Simulation summary

Formula; Space group; Case; Functional; Remark; Result
triclinic ErMoO4Br; P-1; -; DFT-r2SCAN; -; E_form -2.66 eV atom⁻¹
Rb2CdVCl6; Fm-3m; -; r2SCAN+U+rVV10; -; "closest V–Cl contact distance 2.48 angstrom; closest Cd–Cl contact distance 2.59 angstrom; closest Rb–Cl contact distance 3.59 angstrom"
Li3FeN2; Ibam; -; DFT-r2SCAN; -; E_form -0.41 eV atom⁻¹
monoclinic Sc5Rh; C2/m; -; SOGGA; -; D(E) averaged from about 0.2 eV below to about 0.2 eV above EF 1.268 states/eV per atom
amorphous Tm2O3 on Si; -; -; r2SCAN with hybrid band edges; "a learned potential made the glass; this method failed its lab check; 4f levels left out"; valence band discontinuity (barrier for holes from Si into Tm2O3) 2.613 eV
monoclinic H8NC3Cl; P2_1/c; -; DFT-r2SCAN; -; "smallest first-neighbour distance of hydrogen 1.039 angstrom; longest H bond length in the first coordination shell 1.096 angstrom"
trigonal PmCrWO6; P-31c; -; r2SCAN+U; -; "absolute local spin moment on Cr with SOC included and 4f moments omitted 2.43 Bohr magnetons; total spin moment without the 4f contribution (with SOC) 3.00 μB per formula unit"
orthorhombic Pd5Bi; Cmmm; -; DFT-r2SCAN; -; Fermi-level density of states g(EF) in the presence of SOC 0.58 per eV per atom
monoclinic In2Te2Se; Cc; N_Se defect; r2SCAN+rVV10 with HSE06 band edges; -; "number of unpaired electrons in the +2 charge state 1; number of unpaired electrons in the +1 charge state 0.00; number of unpaired electrons in the 0 charge state 1; number of unpaired electrons in the -1 charge state 0.00"
ferroelectric orthorhombic zirconium oxide; -; self-trapped hole polaron; DFT-r2SCAN; -; "EST 0.52 eV; level energy relative to the VBM (E − E_VBM) 1.51 eV; distortion energy E_dist 0.99 eV; hopping barrier 0.04 eV"
NbSeI3; C2/c; -; rVV10; doubtful: it relaxed to a cell whose proportions differ from the given one's by over 8%; "calculated largest energy gap near the Fermi level 0.565 eV; calculated energy of the lowest unoccupied state relative to the highest occupied state 0.565 eV"
CuICl; P-1; -; r2SCAN+rVV10; -; "m* of holes at 9° from the c-axis 1.2 m_e; effective mass of holes in a direction inclined at 17° to [1−10] 2.6 m_e; effective mass of holes in a direction inclined at 25° to [11−1] 14 m_e"